r²SCAN+rVV10 predicts that CaLi2Br4 (C2/m) has an rms atomic displacement of lithium per Cartesian direction at 0 K of 0.102 angstrom, an rms atomic displacement of calcium per Cartesian direction at 0 K of 0.058 angstrom and an rms atomic displacement of bromine per Cartesian direction at 0 K of 0.056 angstrom.

r²SCAN gives VCu3TeS3 (R3m) an rms atomic displacement of copper per Cartesian direction at 0 K of 0.049 angstrom, an rms atomic displacement of vanadium per Cartesian direction at 0 K of 0.039 angstrom, an rms atomic displacement of tellurium per Cartesian direction at 0 K of 0.038 angstrom and an rms atomic displacement of sulfur per Cartesian direction at 0 K of 0.049 angstrom.

r²SCAN+rVV10 gives In4ZnP4S (R3m) an rms atomic displacement of zinc per Cartesian direction at 0 K of 0.052 angstrom, an rms atomic displacement of indium per Cartesian direction at 0 K of 0.041 angstrom, an rms atomic displacement of phosphorus per Cartesian direction at 0 K of 0.049 angstrom and an rms atomic displacement of sulfur per Cartesian direction at 0 K of 0.053 angstrom.

r²SCAN gives RuBaTeO6 (P312) an rms atomic displacement of barium per Cartesian direction at 0 K of 0.039 angstrom, an rms atomic displacement of ruthenium per Cartesian direction at 0 K of 0.032 angstrom, an rms atomic displacement of tellurium per Cartesian direction at 0 K of 0.031 angstrom and an rms atomic displacement of oxygen per Cartesian direction at 0 K of 0.058 angstrom.

r²SCAN predicts that CaPtIn (Pnma) has an rms atomic displacement of calcium per Cartesian direction at 0 K of 0.053 angstrom, an rms atomic displacement of platinum per Cartesian direction at 0 K of 0.035 angstrom and an rms atomic displacement of indium per Cartesian direction at 0 K of 0.038 angstrom.

r²SCAN predicts that ZrLa2CaO6 (R3) has an rms atomic displacement of calcium per Cartesian direction at 0 K of 0.044 angstrom, an rms atomic displacement of lanthanum per Cartesian direction at 0 K of 0.035 angstrom, an rms atomic displacement of zirconium per Cartesian direction at 0 K of 0.033 angstrom and an rms atomic displacement of oxygen per Cartesian direction at 0 K of 0.060 angstrom.

r²SCAN gives Lu4Sr3O9 (R3) an rms atomic displacement of strontium per Cartesian direction at 0 K of 0.041 angstrom, an rms atomic displacement of lutetium per Cartesian direction at 0 K of 0.029 angstrom and an rms atomic displacement of oxygen per Cartesian direction at 0 K of 0.059 angstrom.

r²SCAN+rVV10 predicts that LuOBr (P4/nmm) has an rms atomic displacement of lutetium per Cartesian direction at 0 K of 0.031 angstrom, an rms atomic displacement of oxygen per Cartesian direction at 0 K of 0.051 angstrom and an rms atomic displacement of bromine per Cartesian direction at 0 K of 0.048 angstrom.